CoP4O12 [#4]
functional: r2SCAN+U
unit-cell volume: 485.9 Å³
number of atoms in the cell: 34
volume per atom: 14.29 Å³

AlRhY [#62]
functional: DFT (r2SCAN)
unit cell volume (Z = 4): 228.8 Å³
volume per atom: 19.07 Å³

Cu3YLa2O6 [#12]
functional: DFT (PBEsol)
volume of the unit cell: 402.5 Å³
number of formula units Z: 2

CoScH6 [#216]
functional: DFT (r2SCAN)
volume of the conventional unit cell (Z = 4): 241.0 Å³

Al4CuNb5 [#123]
functional: SevenNet-l3i5 (machine-learned potential)
unit cell volume: 164.9 Å³
number of atoms in the cell: 10

Eu3S4 [#220]
functional: r2SCAN0
volume of the unit cell (Z = 4): 630.3 Å³
volume per atom: 22.51 Å³

AlPd4 [#87]
functional: DFT (r2SCAN)
volume of the conventional unit cell: 146.1 Å³
number of formula units Z: 2

Ni2GaSiS4 [I-4]
functional: r2SCAN+rVV10
conventional cell volume (Z = 2): 269.1 Å³

Sc2Se2Te [#71]
functional: MACE-MPA-0 (machine-learned potential)
volume of the conventional unit cell (Z = 2): 272.7 Å³
volume per atom: 27.27 Å³

Co2Cu4Ba4O4SeS3 [#38]
functional: PET-OMat-S (machine-learned potential)
remark: doubtful: it relaxed to a cell whose proportions differ from the given one's by over 8%
volume of the conventional unit cell (Z = 2): 649.5 Å³

β-Al3Dy [#166]
functional: DFT (r2SCAN)
conventional cell volume (hexagonal axes): 1143 Å³
number of atoms in the cell: 60

NiMn2O6 [P-31m]
functional: r2SCAN+U+rVV10
volume of the conventional unit cell: 92.07 Å³
number of atoms in the cell: 9